| Compound | Space group | System | Method | Result |
|---|---|---|---|---|
| Ag3 Ba2 Li1 Y2 | I4mm | - | DFT-HSE06 | calculated VBM–CBM gap 0.0 eV |
| Na3 S6 Sc2 Ti1 | C2/m | - | r2SCAN shifted to the HSE06 gap | calculated optical absorption onset relative to Eg 0.17 eV; lowest photon energy with direct absorption coefficient α_dir ≥ 10 μm⁻¹ 2.78 eV; optical absorption coefficient for vertical transitions at a wavelength of 589 nm 0.99 per μm; theoretical maximum power conversion efficiency of a 0.5 μm thick solar cell from direct absorption 18.6 % |
| Al1 In1 Mg1 Te4 | I-4 | - | r2SCAN+rVV10 and r2SCAN | average energy of the polar longitudinal-optic modes 27 meV |
| Bi2 Rh1 Y1 | I4/mmm | - | r2SCAN+rVV10 | mean net atomic charge of Y from Bader analysis 1.68 e; mean net atomic charge of Rh from Bader analysis -0.86 e; mean net atomic charge of Bi from Bader analysis -0.41 e |
| Ni3 Pt1 Zr4 | Pmm2 | - | DFT-r2SCAN | Zr 4d orbital occupancy per atom 3.1; centre of gravity of the occupied Zr 4d states with respect to the Fermi energy -2.33 eV; Ni 3d orbital occupancy per atom 8.8; centre of gravity of the occupied Ni 3d states with respect to the Fermi energy -2.31 eV; Pt 5d orbital occupancy per atom 8.8; centre of gravity of the occupied Pt 5d states with respect to the Fermi energy -4.42 eV |
| Ga1 Hf1 Rh2 | P4/mmm | Hf(Rh)[0] center, 32 atoms/cell | DFT-PBEsol | DOS near EF (about ±0.4 eV) 0.477 states/eV per atom |
| ordered Ta0.5Nb0.5As1.25P0.75 | P1 | - | SevenNet-0 (machine-learned potential) | volume per atom 18 A^3/atom |
| ordered In2SSe1.5Te0.5 | Pm | at p = 3 GPa | rev-vdW-DF2 | calculated VBM–CBM gap 0.0 eV |